DFT results

Within r2SCAN with HSE06 band edges, Mg on Ga's site in InGa3O6 in Cm (site 2a at 0.49 0 0.52) (remark: The perfect crystal gains by a distortion that a defect or a carrier set off in another calculation, so it is probably unstable at 0 K, and these numbers are for the undistorted form) is found to have a zero-phonon transition energy for electron capture by the q = 0 defect of 1.81 eV, a reorganization energy for electron capture by the q = 0 defect of 1.06 eV, an average phonon energy ⟨ħω⟩ for electron trapping at a defect of charge 0 of 54 meV and an emission bandwidth at 300 K for electron capture by a center of charge 0 of 0.64 eV. Within r2SCAN, Ru3Mo in Imm2 is found to have a Vzz at the Mo nucleus of -3.37 ×10²¹ V/m², an asymmetry parameter of the electric field gradient at Mo of 0.13, an abs(CQ) for Mo of 1.79 MHz and a highest zero-field quadrupole resonance frequency of the Mo nuclei of 0.536 MHz. An oxygen interstitial (O_{i}) in lutetium tantalate (LuTaO4) in I41/a was studied in r2SCAN with HSE06 band edges (remark: further charges may be stable), where its unpaired electron count at charge +2 equals 0.00, its unpaired electron count at charge +1 equals 1, its unpaired electron count at charge 0 equals 0.00 and its unpaired electron count at charge -2 equals 0.00. A two-dimensional (2D) nanosheet of ordered Sn0.5Ge0.5Se in P21/c (1 layer) was studied in rVV10 (remark: doubtful: it relaxed to a cell whose proportions differ from the given one's by over 8%), where its calculated band gap Eg equals 1.1 eV. Within r2SCAN+rVV10 shifted to the HSE06 gap, TcRb2Cl5F in I4mm is found to have a photon energy at which the direct absorption coefficient reaches 1 μm⁻¹ of 3.62 eV, a calculated offset of the absorption onset above the band gap of 0.30 eV, a photon energy at which the direct absorption coefficient reaches 10 μm⁻¹ of 3.65 eV, an absorption coefficient at 589 nm from direct transitions of 0.00 per μm and an ideal PCE at 0.5 μm absorber thickness (direct transitions only) of 0.8 %. Within r2SCAN+rVV10, Pm-3m CoAl(110) on P63/mmc La(0001), fit 2 is found to have a W_sep of 3.02 J/m², a smallest cross-interface atomic separation of 2.56 angstrom and a ΔΦ (CoAl relative to La) of 1.61 eV. Within r2SCAN, Hf2VAuN in P4/mmm is found to have an average Bader volume of Hf of 13.4 Å^3, an average Bader volume of V of 11.9 Å^3, an average Bader volume of Au of 28.1 Å^3 and an average Bader volume of N of 11.0 Å^3. Ga6P2As3Sb in P-4m2 (on the lattice of In6P2As3Sb) was studied in PET-OMAD-S+D3(BJ) (machine-learned potential), where its lowest q = 0 optical phonon frequency ν_opt (minus sign if imaginary) equals 45.90 1/cm. PdKF3 in Pm-3m was studied in r2SCAN, where its pressure coefficient of the band gap dE_g/dP equals -12.8 meV/GPa, its calculated dE_g/d ln V equals 0.97 eV, its volume scaling exponent of the magnetic moment equals 0.42 and its bulk modulus B equals 75.6 GPa. As on B's site next to Be on B's site in cubic BAs in F-43m was studied in r2SCAN, where its binding energy of the complex ((As_{B}–Be_{B})^+ from As_{B}^2+ + Be_{B}^-, positive if bound) equals 0.89 eV, its binding energy of the complex ((As_{B}–Be_{B})^0 from As_{B}^+ + Be_{B}^-, positive if bound) equals 0.51 eV and its binding energy of the complex ((As_{B}–Be_{B})^- from As_{B}^0 + Be_{B}^-, positive if bound) equals 0.18 eV. Within HSE06, a vacant sulfur site (Va_{S}) in ZnAgPS4 in Pna21 (site 4a at 0.17 0.95 0.85) (remark: further charges may be stable) is found to have an E(2+/+) - E_VBM of 0.60 eV, an E_CBM - E(2+/+) of 2.80 eV, an E(+/0) - E_VBM of 0.79 eV and an E_CBM - E(+/0) of 2.60 eV. Within r2SCAN+rVV10, In2NiBiS6 in P21/m is found to have a hole effective mass at 5° from the c axis of 1.3 m0, a mh* along b of 1.5 m0 and a valence-band hole effective mass at an angle of 5° to the reciprocal axis a* of 5.5 m0. Ba3Sc2O5S in P4/mmm was studied in r2SCAN, where its elastic modulus c11 equals 173 GPa, its elastic modulus c12 equals 85.2 GPa, its elastic modulus c13 equals 50.6 GPa, its elastic modulus c33 equals 110 GPa, its elastic modulus c44 equals 28.5 GPa and its elastic modulus c66 equals 77.6 GPa. ZnPdTi2 in I4/mmm was studied in r2SCAN, where its ε″ (interband, 3 eV) equals 13 and its ε″ (interband, 5 eV) equals 7.9. Co2TmSi2 in I4/mmm was studied in r2SCAN (remark: metallic, and in good metals electrons carry most of the heat), where its B/G equals 1.49, its longitudinal sound velocity equals 6.22 km s⁻¹, its transverse wave speed cT equals 3.70 km s⁻¹, its average sound velocity equals 4.10 km s⁻¹, its Debye temperature equals 505 K and its minimum lattice thermal conductivity equals 1.3 W/mK. The (10-10) surface of La3BiSe2 in P-3m1 (7.6 Å film) was studied in HSE06 (remark: doubtful: it includes the strain energy of another functional's geometry), where its surface formation energy equals 0.9 J/m².